With PBEsol, we obtain for orthorhombic TaNb3AsBi3 [Pmm2] a unit cell volume of 169.0 Å³, a number of atoms in the cell of 8 and a volume per atom of 21.13 Å³. With r2SCAN, we obtain for orthorhombic Sc2Os5B4 [Pbam] a unit cell volume (22 atoms) of 259.2 Å³. Calculations on cubic InBi (indium monobismuthide) [F-43m] with PBEsol yield a unit cell volume of 303.9 Å³, a number of formula units Z of 4 and a volume per atom of 37.98 Å³. Calculations on tetragonal NiGe (nickel monogermanide) [P4/nmm] with BLYP yield a unit cell volume (Z = 2) of 58.03 Å³.